r2SCAN+rVV10 gives non-crystalline (HfO2)0.742(Al2O3)0.151(Ta2O5)0.107 (remark: a learned potential made the glass) a vibrational contribution to the entropy at 300 K of 2.26 k_B per atom and a zero-point energy (ZPE) of 73.4 meV per atom.
r²SCAN predicts that Sc3Al2 (P42/mnm) has a hull distance of 32 meV per atom, a cohesion energy of 4.24 eV/atom, a Fermi-level density of states of 0.70 per eV per atom, an unrenormalised electronic heat capacity coefficient of 8.25 mJ/(mol K²) and a mass density of 2.96 g/cc.
PBEsol+DMFT gives α-Sr2VO4 (I4/mmm) (+1% biaxial strain in the (001) plane) a Sommerfeld coefficient of 37.443 mJ/(mol K²).
PBEsol+DMFT predicts that Co4Ni3Cu (P2/m, no. 10) (-2% strain applied along the [010] axis) has a Sommerfeld coefficient of 136.56 mJ/(mol K²).
r²SCAN gives La2PdGa8 (P4/mmm) a hull distance of 156 meV per atom, a cohesion energy of 3.65 eV/atom, a Fermi-level density of states of 0.39 per eV per atom, an unrenormalised electronic heat capacity coefficient of 10.0 mJ/(mol K²) and a mass density of 6.90 g/cc.
When V2C (phase not stated) is measured, the heat capacity is 58.68 J/(mol K) (300 K). r2SCAN, harmonic, at constant volume predicts that V2C (P-3m1) has a lattice specific heat at 298 K in the harmonic approximation (r2SCAN) of 54.0 J/(mol K).
PET-OMAD-S (machine-learned potential) predicts that BaCa2Bi2 (P-3m1, no. 164) has a lowest optical phonon frequency at Γ (imaginary shown as negative) of 53.11 cm-1, a mean linear thermal expansivity at 300 K of 16.20 ppm/K, an in-plane (⊥ c) coefficient of linear thermal expansion at 300 K of 19.95 ppm/K, a linear thermal expansivity along c at 300 K of 8.699 ppm/K, a Grüneisen γ(300 K) of 1.257 and a Cp (300 K) of 124.10 J/(mol K).
r²SCAN gives Ni2In with platinum occupying 3 out of 16 nickel sites and tin occupying 1 out of 8 indium sites a volume change relative to the constituent elements of -14.47 %, a formation energy relative to the pure elements of -0.1612 eV/atom and an energy relative to competing phases of 0.1131 eV/atom.
r²SCAN gives Sc11Pd4Ga9 (Cmmm, no. 65) a hull distance of 7 meV per atom, a cohesion energy of 4.36 eV/atom, a Fermi-level density of states of 0.48 per eV per atom, an unrenormalised electronic heat capacity coefficient of 27.1 mJ/(mol K²) and a mass density of 5.82 g/cc.
r2SCAN+U gives calcite-type FeBO3 (R-3c) a constant-volume heat capacity (Cv, 50 K) of 4.5 J/(mol K), a constant-volume heat capacity (Cv, 100 K) of 23.5 J/(mol K), a constant-volume heat capacity (Cv, 200 K) of 57.0 J/(mol K), a constant-volume heat capacity (Cv, 298 K) of 77.5 J/(mol K), a constant-volume heat capacity (Cv, 600 K) of 105.5 J/(mol K) and a constant-volume heat capacity (Cv, 1000 K) of 116.5 J/(mol K).
PBEsol+DMFT gives Mn2C (I4/mcm, no. 140) a Sommerfeld coefficient of 26.682 mJ/(mol K²).
r²SCAN predicts that Mo3FePtN (P213) has a hull distance of 0.0 meV per atom, a cohesion energy of 5.67 eV/atom, a Fermi-level density of states of 0.58 per eV per atom, an unrenormalised electronic heat capacity coefficient of 8.16 mJ/(mol K²), a mass density of 11.76 g/cc and a formation energy with SOC of -0.330 eV/atom.
r²SCAN predicts that Ba4Pt3Au (Pmm2, no. 25) has a hull distance of 22 meV per atom, a cohesion energy of 4.42 eV/atom, a Fermi-level density of states of 0.31 per eV per atom, an unrenormalised electronic heat capacity coefficient of 5.84 mJ/(mol K²), a mass density of 9.05 g/cc and a formation energy with SOC of -0.790 eV/atom.
GGA-PBEsol predicts that Cu2HgI4 (P-42m) has a lowest optical phonon frequency at Γ (imaginary shown as negative) of 35.53 cm-1, a mean linear thermal expansivity at 300 K of 13.84 ppm/K, a Grüneisen γ(300 K) of 0.756, a Cp (300 K) of 172.83 J/(mol K) and a S(298.15 K) of 353.71 J/(mol K).
r²SCAN predicts that Co4Ni15Zn (P4/mmm) has a hull distance of 19 meV per atom, a cohesion energy of 4.53 eV/atom, a Fermi-level density of states of 0.91 per eV per atom, an unrenormalised electronic heat capacity coefficient of 42.8 mJ/(mol K²) and a mass density of 9.17 g/cc.
When AuCd (phase not stated) is measured, the linear thermal expansion coefficient is 18.9 10⁻⁶/K (293 K). GGA-PBEsol predicts that AuCd (R-3m, no. 166) has a lowest optical phonon frequency at Γ (imaginary shown as negative) of 70.80 cm-1, a mean linear thermal expansivity at 300 K of 21.85 ppm/K, an in-plane (⊥ c) coefficient of linear thermal expansion at 300 K of 28.19 ppm/K, a linear thermal expansivity along c at 300 K of 9.161 ppm/K, a Grüneisen γ(300 K) of 3.407 and a Cp (300 K) of 52.74 J/(mol K).
PBEsol+DMFT predicts that TiAg2 (P6/mmm, no. 191) has a Sommerfeld coefficient of 7.455 mJ/(mol K²).
PBEsol+DMFT gives RhCoP (P4/nmm, no. 129) a Sommerfeld coefficient of 6.462 mJ/(mol K²).
r²SCAN predicts that NbIrAl (P-62m, no. 189) has a hull distance of 50 meV per atom, a cohesion energy of 6.44 eV/atom, a Fermi-level density of states of 0.41 per eV per atom, an unrenormalised electronic heat capacity coefficient of 2.94 mJ/(mol K²), a mass density of 11.08 g/cc and a formation energy with SOC of -0.721 eV/atom.
r²SCAN gives SrCa2LaAg4 (R-3m, no. 166) a hull distance of 28 meV per atom, a cohesion energy of 2.94 eV/atom, a Fermi-level density of states of 0.65 per eV per atom, an unrenormalised electronic heat capacity coefficient of 12.24 mJ/(mol K²) and a mass density of 5.71 g/cc.
r²SCAN predicts that Zr3Co3Zn (Cmcm) has a hull distance of 82 meV per atom, a cohesion energy of 4.91 eV/atom, a Fermi-level density of states of 0.62 per eV per atom, an unrenormalised electronic heat capacity coefficient of 10.15 mJ/(mol K²) and a mass density of 7.76 g/cc.
r²SCAN gives RbCuMnS3 (P2_1/m, no. 11) a hull distance of 27 meV per atom, a cohesion energy of 3.66 eV/atom, a Fermi-level density of states of 0.31 per eV per atom, an unrenormalised electronic heat capacity coefficient of 4.32 mJ/(mol K²) and a mass density of 3.88 g/cc.
PBEsol+DMFT gives NiCuAg3 (Cm, no. 8) (at a pressure of 16 GPa) a Sommerfeld coefficient of 6.775 mJ/(mol K²).
PBEsol+DMFT gives BaCoRhP2 (I-4m2, no. 119) a Sommerfeld coefficient of 15.860 mJ/(mol K²).
PBEsol+DMFT gives Nd2Ni2GeSi (P-6m2, no. 187) a Sommerfeld coefficient of 25.446 mJ/(mol K²).
r2SCAN, quasi-harmonic to first order, at constant pressure, with the electrons' part, if any gives Nb3Pd (Pm-3n, no. 223) a C_P (r²SCAN, T = 300 K) of 99.2 J/(mol K).
GGA-PBEsol gives Os3RuSe8 (R-3) a mean linear thermal expansivity at 300 K of 6.394 ppm/K, a Grüneisen γ(300 K) of 1.543, a Cp (300 K) of 278.4 J/(mol K) and a S(298.15 K) of 334.3 J/(mol K).
r²SCAN predicts that Gd2Mo2C3 (C2/m, no. 12) has a hull distance of 0.0 meV per atom, a cohesion energy of 6.40 eV/atom, a Fermi-level density of states of 0.24 per eV per atom, an unrenormalised electronic heat capacity coefficient of 3.92 mJ/(mol K²) and a mass density of 8.51 g/cc.
PBEsol+DMFT gives a (001)-oriented surface of PdNi4S8 (F-43m, no. 216) (9.4 Å slab) a Sommerfeld coefficient of 17.95 mJ/(mol K²).
r2SCAN, harmonic gives Cs3ScSe3 (C2/m, no. 12) a r2SCAN ratio of the top to the bottom of the first phonon gap (1 if gapless) of 1.15, a zero-point energy (ZPE) calculated with r2SCAN of 18.7 meV per atom and a harmonic vibrational entropy at 298 K from r2SCAN of 354.2 J/(mol K).
r²SCAN gives Cu2CdSiS4 (I-42m, no. 121) a constant-volume heat capacity (Cv, 50 K) of 52.8 J/(mol K), a constant-volume heat capacity (Cv, 100 K) of 102.4 J/(mol K), a constant-volume heat capacity (Cv, 200 K) of 156.0 J/(mol K), a constant-volume heat capacity (Cv, 298 K) of 176.0 J/(mol K), a constant-volume heat capacity (Cv, 600 K) of 192.8 J/(mol K) and a constant-volume heat capacity (Cv, 1000 K) of 196.8 J/(mol K).
r2SCAN, harmonic, at constant volume predicts that FeCo4Ga (C2/m, no. 12) has a lattice specific heat at 298 K in the harmonic approximation (r2SCAN) of 136.8 J/(mol K).